Calculated properties

Within DFT (r2SCAN), La12Co5Ge (space group Immm) is found to have a mean Bader charge on lanthanum atoms of 0.76 e, a mean Bader charge on cobalt atoms of -1.45 e and a mean Bader charge on germanium atoms of -1.88 e.
Cs$_3$RbS$_2$ (space group P$\bar{4}$m2, No. 115) (pressure: 1 GPa) was studied in DFT-PBEsol, where its lowest zone-centre optic mode frequency (negative when imaginary) equals 43.91 1/cm, its mean clamped-ion dielectric constant equals 3.666, its mean long-wavelength refractive index equals 1.915 and its birefringence (n$_e$ − n$_o$) equals -0.001.
NiIr$_2$ (space group Cmcm, No. 63) was studied in DFT (r2SCAN), where its net magnetic moment μ equals 0.00 μ_B/atom.
Within DFT (r2SCAN), Ca$_2$Rh$_2$Cd (space group Immm, No. 71) is found to have a per-atom electron population of the occupied Rh(4d) states of 8.9, a centroid of the occupied Rh 4d PDOS (E$_F$ = 0) of -1.70 eV, a per-atom electron population of the occupied Cd(4d) states of 10 and a centroid of the occupied Cd 4d PDOS (E$_F$ = 0) of -8.75 eV.
Within PBEsol+SOC, Pt$_2$CuIn (space group P4/mmm, No. 123) is found to have a temperature coefficient of resistance (TCR) at room temperature of 0.35 % per K, an electrical resistivity at 77 K of 1.7 uOhm cm, an electrical resistivity ρ at room temperature of a 8 nm wire oriented along the most favourable of the three axes of 18 uOhm cm, a 300 K current-weighted mean free path of conduction electrons of 20 nm, a τ$_{Drude}$ (300 K) of 26 fs and a κ$_{el}$ at room temperature from the Wiedemann–Franz relation of 87 W/m·K.
PdCo$_2$Ge$_2$ (space group P4/mbm, No. 127) was studied in rSCAN (remark: doubtful: it includes the strain energy of another functional's geometry), where its E$_{form}$ equals -0.12 eV per atom.
K2PuSnTe4 (space group P2/m) was studied in r²SCAN+rVV10, where its volume per atom equals 35.8 Å^3/atom.
Within r²SCAN+rVV10 and r²SCAN, Ba$_2$SiP$_2$ (space group P2$_1$/c, No. 14) is found to have a wavenumber of the most intense infrared band of 507 1/cm, an IR intensity of the most intense mode of 484 km/mol, a ΣI_IR of 2139 km/mol and a highest longitudinal-optic (LO) polar mode frequency of 526 1/cm.
Within hybrid DFT (HSE06), interstitial Zn in amorphous HfO2 (mean over sites) (remark: this method failed its lab check; a learned potential made the glass) is found to have a double donor level (2+/+) above E$_v$ of 4.40 eV, a double donor level (2+/+) below E$_c$ of 1.21 eV, a donor level (+/0) above E$_v$ of 3.34 eV, a donor level (+/0) below E$_c$ of 2.28 eV, a transition level (2+/0) above E$_v$ of 3.87 eV and a transition level (2+/0) below E$_c$ of 1.75 eV.
hexagonal V$_2$AlC(0001) on a tetragonal AgInSe$_2$(101) substrate was studied in r²SCAN+rVV10 with HSE06 band edges (remark: this method failed a lab check: a barrier's change between two metals on one substrate), where its n-SBH equals 0.198 eV and its p-SBH equals 0.685 eV.
Within DFT (r2SCAN), Sc$_3$Mg$_8$Al (space group P$\bar{3}$m1, No. 164) is found to have a bulk modulus of 47 GPa.
Within DFT (r2SCAN), TiSiO$_4$ (space group Cmmm, No. 65) is found to have a direction-averaged hole mass m$_h$ (harmonic mean) of 1.758 m_0.